DFT results

crystal  space group  case  method  remark  surface energy σ [J/m^2]
RbCuTe2(101)  P4/nmm, tetragonal  -  r²SCAN+rVV10  -  0.39
TaRe  Pm-3m  (210) surface  r²SCAN  -  3.81
NaLiSeO4  I-4  (100) surface, 5.3 Å film  SevenNet-0 (machine-learned potential)  -  0.24
TiMoTc2(331)  Fm-3m, cubic  -  r²SCAN  -  3.22
Cu2C3S3  P-1  (111) surface, ending in Cu over Cu2C6S6  r²SCAN  -  0.16
V3Te3I(11-20)  P3m1, trigonal  -  r²SCAN+D4  -  0.77
Al3GeP2  I-4m2  (101) surface  PBEsol  -  0.83
Cs2LaF5(111)  Pnma, orthorhombic  -  r²SCAN  perhaps lowered by a distortion  0.26
MgCdO2(100)  Pna21, orthorhombic  -  r²SCAN  -  1.16
Ba4In2O(101)  I41/amd, tetragonal  -  r²SCAN  -  0.51
CsK2CdF5(100)  Immm, orthorhombic  t_film = 8.7 Å  r²SCAN+SOC  doubtful: it includes the strain energy of another functional's geometry  0.33
RbCuS4(010)  C2/c, monoclinic  -  r²SCAN  -  0.06
NbCoGe(010)  Pnma, orthorhombic  t_film = 3.7 Å  HSE06  doubtful: it includes the strain energy of another functional's geometry  2.44
LaMgCu4(211)  F-43m, cubic  -  r²SCAN  -  1.25
LiBaLaIrO6(111)  F-43m, cubic  -  r²SCAN  perhaps lowered by a distortion  0.73
Ag2CdGeTe3Se(001)  Cm, monoclinic  -  r²SCAN+rVV10  may be polar  0.59